{"formula": "Sr3Pd3Cu", "sg": "#12", "xc": "r2SCAN", "Vzz at the Cu nucleus [×10²¹ V/m²]": 1.65, "copper electric field gradient (EFG) asymmetry parameter": 0.29, "Cu quadrupolar coupling constant CQ (absolute value) [MHz]": 8.78, "highest NQR transition frequency for Cu [MHz]": 4.45}
{"formula": "BaIn2Sb4", "sg": "Pnma", "xc": "strained cells' levels (r2SCAN, without spin-orbit coupling)", "deformation potential E_def of the valence band [eV]": 1.3}
{"formula": "Tl4TmY3S8", "sg": "#166", "xc": "r2SCAN+rVV10", "formation energy from the elements [eV atom⁻¹]": -1.74}
{"formula": "CaB2S4", "sg": "P21/c", "xc": "r2SCAN", "conduction-band effective mass at 9° from [101] [m_e]": 1.6, "effective electron mass in the b direction [m_e]": 1.7, "conduction-band effective mass at 7° from [10−1] [m_e]": 2.0}
{"formula": "D022 TaPd3", "sg": "I4/mmm", "xc": "r2SCAN", "Drude plasma frequency in the a direction [eV]": 4.8, "plasma frequency ωp along c [eV]": 4.1}
{"formula": "AgMnCrS4", "sg": "#74", "xc": "r2SCAN", "product of resistivity and electron mean free path along the least favourable axis [×10⁻¹⁶ Ω m²]": 150, "current spin polarization [%]": 100}
{"formula": "Sr2ZnMoO6", "sg": "#87", "case": "Tb-for-Sr substitution", "xc": "r2SCAN with HSE06 band edges", "remark": "further charges may be stable; 4f levels left out", "trap level Et − Ev (+1/0) [eV]": 2.90, "trap depth Ec − Et (+1/0) [eV]": 0.74}
{"formula": "Pt2S3Te", "sg": "#2", "xc": "OFR2", "atomic volume [Å³ per atom]": 21.3}
{"formula": "CeFeI6", "sg": "P-31m", "xc": "r2SCAN+U+rVV10", "nearest-neighbour bond length d(Fe–I) [Å]": 2.86, "nearest-neighbour bond length d(Ce–I) [Å]": 3.01}
{"formula": "hafnium(IV) nitride", "sg": "#12", "case": "H interstitial", "xc": "r2SCAN with HSE06 band edges", "trap depth Ec − Et (+1/0) [eV]": 0.00}
{"formula": "SrTaF6", "sg": "#166", "xc": "r2SCAN", "asymptotic Curie temperature [K]": -2.0}
{"formula": "PrSbTe", "sg": "#129", "case": "neutral Pr vacancy, praseodymium-rich environment", "xc": "r2SCAN+rVV10", "unrelaxed formation energy E_f [eV]": 6.62, "change in net magnetisation with 4f moments omitted [μ_B]": 0.0}
{"formula": "potassium tetrabromogallate", "sg": "#161", "xc": "r2SCAN+rVV10", "mh* (ab plane) [m_e]": 13, "hole eff. mass (c direction) [m_e]": 9.0}
{"formula": "C7H8O5", "sg": "#15", "xc": "r2SCAN+rVV10", "distance to the convex hull [meV per atom]": 232, "cohesion energy [eV atom⁻¹]": 4.86, "crystal density [g/cm³]": 1.66}
{"formula": "K2TeBr4I2", "sg": "#87", "case": "Bi-for-Te substitution, 1 in every 4 substituted", "xc": "mBEEF", "remark": "doubtful: it includes the strain energy of another functional's geometry", "energy of substitution [eV]": -0.35}
{"formula": "Y3CuGa2", "sg": "#62", "xc": "r2SCAN", "⟨q_Bader⟩(Y) [e]": 1.51, "⟨q_Bader⟩(Cu) [e]": -1.05, "⟨q_Bader⟩(Ga) [e]": -1.74}